{"formula": "rhombohedral LaAlO₃", "case": "oxygen divacancy", "xc": "r2SCAN", "pair binding energy (positive if bound) for (V_O–V_O)⁴⁺ from V_O²⁺ + V_O²⁺ [eV]": -0.29, "pair binding energy (positive if bound) for (V_O–V_O)²⁺ from V_O⁺ + V_O⁺ [eV]": -0.04, "pair binding energy (positive if bound) for (V_O–V_O)⁺ from V_O⁰ + V_O⁺ [eV]": 0.30, "pair binding energy (positive if bound) for (V_O–V_O)⁰ from V_O⁰ + V_O⁰ [eV]": 0.28}
{"formula": "wurtzite ZnO", "sg": "P63mc", "case": "Cl on O's site next to N on O's site", "xc": "PBE0", "pair binding energy (positive if bound) for (Cl_O–N_O)⁺ from Cl_O⁺ + N_O⁰ [eV]": 0.16, "pair binding energy (positive if bound) for (Cl_O–N_O)⁰ from Cl_O⁺ + N_O⁻ [eV]": 0.49}